hybrid DFT (HSE06) predicts that the N(1s) photoemission peak of Ti4CN3 [Pm-3m] has a Fermi-level-referenced binding energy (BE) of 396.86 eV.
DFT (r2SCAN) predicts that YTa7O19 [P-6c2] (temperature: 300) has a four-phonon (4ph) share of scattering among the phonons responsible for heat transport at 300 K from the Peierls–Boltzmann equation in r2SCAN of 17.6 % and a thermal-conductivity-weighted median phonon mean free path at 300 K from r2SCAN BTE calculations of 13.4 nm.
DFT (r2SCAN) predicts that Ca5La [P-62m] has a cell volume per atom of 42.5 Å³ per atom.
DFT (r2SCAN) gives CaLaPdGa [F-43m] a ΔHf of -0.62 eV/atom.
DFT (r2SCAN) predicts that Sb4Te3 [R-3m] (under uniaxial strain of -4.5% in the [11-20] direction, other dimensions fixed) has a total energy per atom referenced to zero strain of 17.03 meV atom⁻¹ and a uniaxial normal stress (compression negative) of -3.722 GPa.
hybrid DFT (HSE06) predicts that a Fe interstitial in a-TiO (atomic ratio Ti:O = 33.3:66.7) (remark: this method failed its lab check; a learned potential made the glass; the carrier often lies away from the defect) has a standard deviation of the (+2/+1) charge transition level above the VBM across sites of 0.10 eV and a standard deviation of the (+1/0) charge transition level above the VBM across sites of 0.09 eV.
DFT (r2SCAN) gives the (02-23) surface of Ti2Mn4Al3 [P-3m1] a surface energy per unit area of 1.73 J m⁻².
DFT (r2SCAN) predicts that Li2CaNbF8 [I-4] has an absolute value of eQV_zz/h at the niobium nucleus of 105 MHz and a maximum niobium nuclear quadrupole resonance (NQR) frequency of 17.6 MHz.
r²SCAN+rVV10 with HSE06 band edges predicts that rhombohedral CsICl2(01-12) with a trigonal Ta2C(0001) overlayer (remark: this method failed a lab check: a barrier's change between two metals on one substrate) has a Schottky barrier to the conduction band of 1.60 eV and a Schottky barrier to the valence band of 1.61 eV.
DFT (r2SCAN) gives a BaPdGe3(101) slab [I4mm] (Ba-terminated, with Ge and Ge beneath) a workfunction of 1.97 eV.
r²SCAN+rVV10 gives C18H16N14O2Zn [P-1] a cell volume per atom of 9.2 Å³ per atom.
DFT (r2SCAN) gives PuSi [Pnma] an imaginary part of the interband dielectric function at 3 eV of 15 and an imaginary part of the interband dielectric function at 5 eV of 9.4.
DFT (r2SCAN) predicts that BaZnAm2O5 [I4/mcm] has an ab-plane effective electron mass of 3.0 m_e and an electron effective mass me* along the c direction of 7.0 m_e.
r²SCAN+SOC predicts that La4N2S3 [C2/m] has a S (undoped, highest-σ direction, 900 K) of -633 μV/K.
DFT (r2SCAN) predicts that ZnInGaSeS3 [P1] has a cell volume per atom of 23.6 Å³ per atom.
hybrid DFT (HSE06) predicts that EuInN [P4/nmm] has a calculated band gap of 0.00 eV.
DFT (r2SCAN) gives Na2S4O6·2H2O [C2] a largest longitudinal component of the piezoelectric stress tensor in any direction of 0.28 C/m², a longitudinal d_max of 11.8 pC/N, a magnitude of the hydrostatic piezoelectric strain constant of 5.4 pC/N, a longitudinal piezoelectric g constant maximised over direction of 240 mV m/N, a highest thickness coupling coefficient k_t² of 4.8 % and a thin-film piezo coefficient e31f (max.) of 0.22 C/m².
r²SCAN and r²SCAN+rVV10 gives KLiTe [P4/nmm] a high-frequency dielectric constant ε∞ of 4.12, an ionic dielectric constant of 3.52, an index of refraction of 2.03, a birefringence of 0.062, a R (below Eg) of 0.116 and a clamped-ion polarisability of 10.7 Å³ per formula unit.
PET-OMat-S (machine-learned potential) gives Ga3AlN3P [P3m1] a lowest q = 0 optical phonon frequency ν_opt (minus sign if imaginary) of 85.14 cm^-1.
r²SCAN+rVV10 with HSE06 band edges predicts that Ag(001)/Li2O(110) (antifluorite type) has a Schottky barrier to the conduction band of 3.82 eV.
DFT (PBEsol) gives SrY2O2 [I4/mmm] a bulk modulus of 40 GPa.
DFT (r2SCAN) predicts that Cu2AuInS4 [I-42m] has an unscreened Drude plasma energy of 3.34 eV, a lowest bare plasma energy over all polarisations of 3.09 eV, a lowest plasmon frequency of 1.86 eV, a spectral width of the transmission window above the plasmon of 0.63 eV, a total solar absorptance of an opaque surface of 55 % and a T_vis of a 10 nm film of 91 %.
r²SCAN+SOC gives electrons in the conduction band of 1T-SnSe2 [P-3m1] (remark: The undoped crystal's own electrons and holes change the coefficient by 10 μV/K or more up to 10¹⁹ per cm³ at 900 K, and the second set's often at heavier doping and lower temperature too. Those values hang on the gap, and on giving electrons and holes the same relaxation time. r2SCAN usually makes a gap too narrow. HSE06 gives these bands a gap of 1.21 eV) a 600 K Seebeck coefficient when doped to 1e+18 carriers per cubic centimeter of -615 μV/K, a 600 K Seebeck coefficient when doped to 1e+19 carriers per cubic centimeter of -419 μV/K, a 600 K Seebeck coefficient when doped to 1e+20 carriers per cubic centimeter of -227 μV/K and a 600 K Seebeck coefficient when doped to 1e+21 carriers per cubic centimeter of -70 μV/K.
r²SCAN+rVV10 gives NaH6TeO6F [R3] a largest phonon frequency in the Brillouin zone of 3369 cm^-1, a highest LO phonon frequency at Γ of 3366 cm^-1, a mean phonon frequency of 875 cm^-1, a Debye temperature from the mean phonon frequency of 1679 K, a maximum phonon gap of 1344 cm^-1 and a vibrational energy at 0 K of 162.8 meV atom⁻¹.